DFT results

compound & space group & theory & remark & net moment [μB per formula unit] \\
\hline
Ti3Au2C2 & R-3m, #166 & r2SCAN & - & 0.00 \\
GaCr2V2Se8 & Imm2, #44 & r2SCAN & - & 9.00 \\
Pt2CuB & Cmcm, #63 & r2SCAN & - & 0.00 \\
Mn2RuAuSb2 & P-4m2, #115 & r2SCAN & another spin order may be lower & 7.74 \\
Cs2AgFeCl6 & P4/mmm, #123 & PBEsol & another spin order may be lower & 4.51 \\
AgAuInGaO4 & P2/c, #13 & HSE06 & - & 0.00 \\
ScTe & Fm-3m, #225 & r2SCAN & - & 0.00 \\
MnAgZn & P4/nmm, #129 & r2SCAN & - & 0.00 \\
BiAuO2 & P21/m, #11 & r2SCAN & - & 0.00 \\
Sr16ZrGe15O48 & Fm-3m, #225 & r2SCANh & - & 0.00 \\
TlAsTe2 & P2/c, #13 & r2SCAN & - & 0.00 \\
Ti4O5 & I4/m, #87 & PBEsol & - & 0.00 \\
Ge3SbN3S3 & P63, #173 & r2SCAN+rVV10 & - & 0.00 \\
KNaB2O4 & C2, #5 & HSE06 & - & 0.00 \\
MnSnVO6 & P21/c, #14 & r2SCAN+U & the magnetic order is undecided & 4.00 \\
BPS3 & P212121 & r2SCAN+rVV10 & - & 0.00 \\
LaSeBr & R-3m, #166 & HSEsol & - & 0.00 \\
Li4NbCo3O8 & R-3m, #166 & PBE & another spin order may be lower & 10.00 \\
BiBr3 & Cmcm & r2SCAN+D4 & - & 0.00 \\
KNaGa2O4 & Pc & HSE06 & - & 0.00 \\
Cd2GeSiP4 & I-4, #82 & HSE06 & - & 0.00 \\
Y3GeN2 & P63/mmc, #194 & LDA & - & 0.00 \\
ScAlN2 & P63mc, #186 & r2SCAN+rVV10 & - & 0.00 \\
high-temperature BaSiO3 & - & r2SCAN+rVV10 & - & 0.00 \\